| Formula | Space group | Method | Result |
|---|---|---|---|
| ZnAu6Ag5 | Cmmm, No. 65 | r2SCAN meta-GGA | DOS(E_F) (with SOC) 0.28 per eV per atom |
| TaRuP | P-62m | r2SCAN meta-GGA | DOS(E_F) (with SOC) 0.76 per eV per atom; atomization energy per atom with SOC 6.42 eV/atom |
| Al4Au3TiLa2 | P-4m2, No. 115 | r2SCAN meta-GGA | DOS(E_F) (with SOC) 0.61 per eV per atom |
| HgZr | P4/mmm, No. 123 | r2SCAN meta-GGA | DOS(E_F) (with SOC) 0.56 per eV per atom |
| Au2RuLa6 | P21/c, No. 14 | r2SCAN meta-GGA | DOS(E_F) (with SOC) 0.98 per eV per atom |
| GaPt | Pnma, No. 62 | r2SCAN meta-GGA | DOS(E_F) (with SOC) 0.26 per eV per atom |
| ZnAu2Mg2 | Immm, No. 71 | r2SCAN meta-GGA | DOS(E_F) (with SOC) 0.34 per eV per atom |
| Ga3Ti2Hf4C3 | C2/c, No. 15 | r2SCAN meta-GGA | DOS(E_F) (with SOC) 0.31 per eV per atom |
| Sr3Rh6Bi5 | Pmmn | r2SCAN meta-GGA | DOS(E_F) (with SOC) 0.62 per eV per atom |
| SnPt2Y | Cmcm, No. 63 | r2SCAN meta-GGA | DOS(E_F) (with SOC) 0.31 per eV per atom |
| Hf4VZn3 | P4/mmm | r2SCAN meta-GGA | DOS(E_F) (with SOC) 0.31 per eV per atom; atomization energy per atom with SOC 4.35 eV/atom |
| Bi2Hf | Fmmm, No. 69 | r²SCAN+rVV10 | DOS(E_F) (with SOC) 0.46 per eV per atom |
| Bi3Rh4MgSr2 | P-4m2, No. 115 | r2SCAN meta-GGA | DOS(E_F) (with SOC) 0.60 per eV per atom |
| AlAuLa | Imm2, No. 44 | r2SCAN meta-GGA | DOS(E_F) (with SOC) 0.53 per eV per atom |
| CeOsSi3 | I4mm | r2SCAN meta-GGA | DOS(E_F) (with SOC) 0.57 per eV per atom |
| Zn3Ni12W | P4/mmm, No. 123 | r2SCAN meta-GGA | DOS(E_F) (with SOC) 0.59 per eV per atom; atomization energy per atom with SOC 4.29 eV/atom |